First-principles data

r²SCAN+rVV10 predicts that AgCs4I2Cl (P2/m) has an electron DOS mass m_de of 1.6 m_0, an effective density of states in the conduction band at 300 K of 5e+19 cm⁻³, a gap to the next-higher conduction band of 0.29 eV, a hole mass of 3.4 m_0, a m_h* (DOS) of 3.7 m_0 and an effective density of states in the valence band at 300 K of 1.8e+20 cm⁻³.
r2SCAN gives the (10-10) LiNbO3-type TaLiO3 surface (O termination above LiTaO, from the bulk band edges) a valence band maximum below the vacuum level of 8.04 eV.
r²SCAN+rVV10 gives VW3Te8 (P-6m2) a largest single-site spin moment (m_max) of 1.208 μB.
r²SCAN+rVV10 predicts that C5H6AgClN4O6 (P-1) has an effective electron mass in the a direction of 5.2 m_0 and an electron effective mass m* along a direction tilted 9° from the reciprocal axis b* of 49 m_0.
r²SCAN + SOC gives ordered GaSb0.75As0.25 (P-43m) (remark: The undoped crystal's own electrons and holes change the coefficient by 10 μV/K or more up to 10¹⁹ per cm³ at 300 K, up to 10¹⁹ at 600 K and up to 10²⁰ at 900 K, and the second set's often at heavier doping and lower temperature too. Those values, of which some even have their sign reversed, hang on the overlap, and on giving electrons and holes the same relaxation time. r2SCAN can close a real gap. HSE06 gives these bands a gap of 0.27 eV) an undoped Seebeck coefficient at 300 K in the density-of-states scattering model of -82 uV/K, an undoped Seebeck coefficient at 600 K in the density-of-states scattering model of -77 uV/K and an undoped Seebeck coefficient at 900 K in the density-of-states scattering model of -72 uV/K.
r²SCAN+rVV10 predicts that tetragonal NbTe4 (100) on a monoclinic ZrO2 (11-1) substrate has a shortest nearest-neighbor distance across the interface of 3.12 angstrom and an interface dipole Δ of -0.42 eV.
r²SCAN+rVV10 gives AlLiS3O6Cl4 (Pnma) a K/G of 2.39, a longitudinal wave speed c_L of 3.08 km/s, a transverse wave speed c_T of 1.60 km/s, a mean sound speed of 1.79 km/s, a Debye temperature of 197 K and a minimum phonon thermal conductivity of 0.48 W/(m K).
r2SCAN predicts that Ag2BeSnSe4 (I-4) has a G-modulus of 17 GPa and a Young's modulus of elasticity of 47 GPa.
r2SCAN gives Zr2HfMgN4 (P2/m) a dip position in the reflection spectrum of 460 nm and a reflectivity at the dip wavelength of 6 %.
r2SCAN gives YCoGe3 (Cmmm) a G-modulus of 62.5 GPa, a Young's modulus of elasticity of 158 GPa, a Poisson's ratio of 0.26, a density ρ of 6.80 g/cm³, a modulus of hydrostatic compression of 108 GPa and an elastic anisotropy index Aᵁ of 0.12.
PBEsol predicts that ordered CdS0.5Te0.5 (Pmn21) has a calculated direct gap E_g,dir of 0.341 eV.
r2SCAN gives PdIr3La2Ge4 (P-4m2) an absorptive part of the interband relative permittivity at 0.5 eV of 47, an absorptive part of the interband relative permittivity at 0.75 eV of 45, an absorptive part of the interband relative permittivity at 1 eV of 47, an absorptive part of the interband relative permittivity at 1.25 eV of 35, an absorptive part of the interband relative permittivity at 1.5 eV of 22 and an absorptive part of the interband relative permittivity at 2 eV of 12.
r2SCAN gives PuMgK2S4 (P2/m) a convex hull distance ΔE_hull of 27 meV/atom, an E_coh of 4.01 eV atom⁻¹, a density ρ of 3.98 g/cm³ and a ΔE_f with SOC of -1.706 eV atom⁻¹.
Boltzmann equation in r²SCAN, with Rh's mass set to 27 gives RhBO3 (R-3c) (temperature: 300, mass of: Rh, mass: 27.0) a wave-like tunneling fraction of the lattice thermal conductivity at 300 K from the Boltzmann transport equation in r2SCAN with the mass of one element altered of 0.86 %, a 4-phonon to total scattering rate ratio τ_4ph⁻¹/τ_tot⁻¹ for heat-carrying modes with one element's mass rescaled (phonon BTE, r2SCAN, 300 K) of 5.1 %, a Λ_50 at 300 K (phonon BTE, r2SCAN, mass of one element changed) of 75.9 nm, a κ_L along a at 300 K (BTE, r2SCAN, one element's mass modified) of 70.47 W/(m K), a κ_l,b (300 K, BTE, r2SCAN, mass substitution on one element) of 70.47 W/(m K) and a c-axis lattice thermal conductivity at 300 K from the Boltzmann transport equation in r2SCAN with the atomic mass of one element altered of 75.76 W/(m K).
r²SCAN+rVV10 predicts that Bi4In2CaSr2 (C2/m) has a maximum ρλ over the transport axes of 108 ×10⁻¹⁶ Ω m².
HSE06 gives ordered CdS0.4Se0.6 (R3m) (-0.5% (0001) biaxial strain) a lowest zone-center optical phonon frequency (negative if imaginary) of 26.38 cm-1.